Computed values

compound, space group, case, functional, remark, result, observed
Bi2GeSe5, P21/c, -, r2SCAN+rVV10, -, ρ 6.18 g/cc; energy relative to competing phases 8 meV/atom; E_coh 3.21 eV per atom, -
delafossite CuInO2, -, -, r²SCAN, -, ρ 6.39 g/cc; energy relative to competing phases 21 meV/atom; E_coh 4.32 eV per atom, -
amorphous Se0.81S0.1Ge0.09, -, -, r2SCAN+rVV10, a learned potential made the glass, mass density 4.017 g/cc; Young's modulus E 11.587 GPa; average coordination number 2.190; bond length averaged over all bonds 2.343 Å; E_form 0.014 eV per atom, -
platinum boride (Pt13B2), P-1, -, r²SCAN, -, ρ 18.62 g/cc; energy relative to competing phases 24 meV/atom; E_coh 5.85 eV per atom; DOS(E_F) 0.57 per eV per atom, -
MnPO4, Pnma, -, r2SCAN+U, -, ρ 3.60 g/cc, density = 3.4 g/cm³ (purpurite)
BaLaAgTeS2, Cmcm, -, r2SCAN+rVV10, elastically unstable, ρ 5.27 g/cc, -
amorphous Al0.61La0.28Zr0.11Ox, -, -, r2SCAN+rVV10, a learned potential made the glass, mass density 4.478 g/cc; Young's modulus E 108.837 GPa; mean coordination of the cations 5.368; bond length averaged over all bonds 2.102 Å; E_form -3.449 eV per atom, -
Ca2MgB2N4, I-42d, -, GGA-PBEsol, -, ρ 2.55 g/cc; energy relative to competing phases 95 meV/atom, -
amorphous Ni0.82P0.11Zr0.07, -, -, r²SCAN, a learned potential made the glass, mass density 8.42 g/cc, -
yttrium niobium oxide (YNbO4), I41/amd, -, r²SCAN, -, "ρ 4.669 g/cc; nearest-neighbor distance averaged over all atoms 1.916 Å; lattice parameter along the a axis 7.244 Å; cell length c 6.664 Å; ⟨d_NN⟩ (Nb site, 4-fold coordination) 1.843 Å", YNbO4 (C2/c): density = 5.52 g/cm³
ordered Ga0.5Al0.5Sb, I-42d, -, r²SCAN, -, ρ 4.84 g/cc; energy relative to competing phases 3 meV/atom; E_coh 3.13 eV per atom, -
amorphous Se0.44Te0.38As0.18, -, -, r2SCAN+rVV10, a learned potential made the glass, mass density 4.992 g/cc; Young's modulus E 17.118 GPa; average coordination number 2.277; bond length averaged over all bonds 2.566 Å; E_form 0.056 eV per atom, -
intermetallic NdZr3Ta2, P4/nmm, -, r²SCAN, -, ρ 9.26 g/cc; energy relative to competing phases 105 meV/atom; DOS(E_F) 1.34 per eV per atom, -
KGaGeBrCl5, P1, -, GGA-PBEsol, -, "ρ 2.827 g/cc; nearest-neighbor distance averaged over all atoms 2.489 Å; lattice parameter along the a axis 6.506 Å; lattice parameter b 6.678 Å; cell length c 6.777 Å; ⟨d_NN⟩ (K site, 7-fold coordination) 3.281 Å", -
cerium manganese copper arsenide (Ce2Mn3Cu9As7), P-6, -, r²SCAN, -, ρ 7.55 g/cc, -
copper iron scandium oxide (Cu2FeSc3O7), R3m, -, r2SCAN+U, -, ρ 4.48 g/cc; energy relative to competing phases 24 meV/atom, -
amorphous silicon yttrium oxynitride (Si0.72Y0.28O0.46N0.933), -, -, r2SCAN+rVV10, a learned potential made the glass, mass density 3.681 g/cc; Young's modulus E 154.888 GPa; mean coordination of the cations 4.661; bond length averaged over all bonds 1.981 Å; E_form -1.926 eV per atom, -
InSbSi2Se6, P-31c, -, r2SCAN+rVV10, -, ρ 4.95 g/cc; energy relative to competing phases 14 meV/atom; E_coh 3.62 eV per atom, -
CaPtLi2, P4/mmm, -, r²SCAN, -, "ρ 5.324 g/cc; nearest-neighbor distance averaged over all atoms 2.875 Å; lattice parameter along the a axis 4.066 Å; cell length c 4.698 Å; ⟨d_NN⟩ (Li site, 12-fold coordination) 3.029 Å", -
niobium vanadium silicide (Nb28V2Si5), C2/m, no spin, r²SCAN, -, ρ 7.87 g/cc; E_coh 6.30 eV per atom; DOS(E_F) 0.976 per eV per atom, -
strontium copper iridium oxide (Sr2Cu2IrO5), P-1, -, r²SCAN, -, ρ 6.97 g/cc; energy relative to competing phases 102 meV/atom; E_coh 4.88 eV per atom, -
Ba2TiSiO6, R-3m, -, r²SCAN, -, ρ 5.97 g/cc; E_coh 6.24 eV per atom, -
amorphous Sn52Ga28In20 oxide, -, -, r2SCAN+rVV10, a learned potential made the glass, mass density 6.38 g/cc, -
amorphous silicon scandium tantalum oxynitride (Si0.68Sc0.26Ta0.06O1.222N0.452), -, -, a learned potential, -, mass density 3.246 g/cc; atom density 77.426 atoms/nm³; average cation CN 4.501, -
amorphous Zr0.65B0.35, -, -, r²SCAN, a learned potential made the glass, mass density 6.127 g/cc; average coordination number 11.3; bond length averaged over all bonds 2.872 Å; E_form -0.278 eV per atom, -
ordered K0.75Li0.25Si, Pnma, -, r²SCAN, -, ρ 1.65 g/cc; energy relative to competing phases 17 meV/atom; E_coh 3.01 eV per atom, -
Mn4Co4Si3Ge, Pm, -, r²SCAN, -, ρ 6.910 g/cc; nearest-neighbor distance averaged over all atoms 2.351 Å; lattice parameter along the a axis 5.812 Å; lattice parameter b 3.729 Å; cell length c 6.789 Å; angle between the a and c axes of the conventional cell 90.27 deg, -
SnPbMg2Se2Te2, P3m1, 1 + 1 superlattice, HSE, -, ρ 5.111 g/cc; nearest-neighbor distance averaged over all atoms 2.763 Å; lattice parameter along the a axis 4.257 Å; cell length c 16.30 Å; mean nearest-neighbour (NN) distance of tin for a coordination number of 3 2.969 Å; mean nearest-neighbour (NN) distance of lead for a coordination number of 3 3.004 Å, -
Mo3Se3I, R-3, -, r²SCAN, -, ρ 6.63 g/cc; energy relative to competing phases -5 meV/atom; E_coh 4.26 eV per atom; DOS(E_F) 0.41 per eV per atom, -
tantalum sulfide (Ta6S), C2/c, -, r²SCAN, -, ρ 15.14 g/cc; energy relative to competing phases -1 meV/atom; E_coh 7.56 eV per atom; DOS(E_F) 0.55 per eV per atom, density = 15.21 g/cm³ (directly measured density)
tantalum vanadium zinc carbide (TaV2ZnC2), P63/mmc, -, r²SCAN, -, ρ 8.71 g/cc; energy relative to competing phases 52 meV/atom; E_coh 6.17 eV per atom; DOS(E_F) 0.36 per eV per atom, -
Sc4SiS2, Cmcm, -, r²SCAN, -, ρ 3.35 g/cc; energy relative to competing phases 35 meV/atom; E_coh 5.30 eV per atom; DOS(E_F) 0.66 per eV per atom, -